- Cd1 Fr2 Po4 Sn1 (Fddd): r²SCAN+rVV10 cell volume (64 atoms) 2970 Å³
- Cu1 Ge2 Mg4 Pt1 (P-6m2): r2SCAN cell volume (Z = 1) 140.4 Å³, volume per atom 17.55 Å³
- BiAsPoS2 (P21/c): r²SCAN+rVV10 cell volume (Z = 4) 558.6 Å³
- Cd1 O6 Ta1 V1 (Cm): PBEsol cell volume (Z = 2) 225.7 Å³
- In1 P1 S2 Se2 (P-4): r²SCAN+rVV10 cell volume 310.7 Å³, number of formula units Z 2
- C3Si5 (Pmm2): PET-OMAD-S (machine-learned potential) cell volume (8 atoms) 102.4 Å³
- K3 Na1 Te6 Zr2 (C2/m): r²SCAN+rVV10 cell volume 796.3 Å³, number of atoms in the cell 24
- In1 O3 Sc1 (R-3): WC cell volume (hexagonal axes) 363.7 Å³, number of atoms in the cell 30, volume per atom 12.12 Å³
- K2CuMoF6 (Fm-3m): r2SCAN cell volume 598.0 Å³, number of atoms in the cell 40, volume per atom 14.95 Å³
- Bi8 O21 Ti4 (C2): r2SCAN cell volume (132 atoms) 1762 Å³
- Co2 Ga9 La3 (Immm): r2SCAN cell volume (Z = 2) 533.1 Å³
- Ba1 Mo2 O6 Sr1 (P4/mmm): PBEsol cell volume 126.0 Å³, number of atoms in the cell 10
- BaO2 (Immm): MACE-MPA-0 (machine-learned potential) cell volume 112.5 Å³, number of formula units Z 2
- Hf1 Mo1 Si1 (P3m1): PBE cell volume (3 atoms) 53.90 Å³, volume per atom 17.97 Å³
- Mg3 Mn1 Ni4 O8 (I4/mmm): r²SCAN+U cell volume 301.1 Å³, number of formula units Z 2
- Nb1 O8 Sc2 Ta1 (Pnc2): r2SCAN cell volume 278.0 Å³, number of formula units Z 2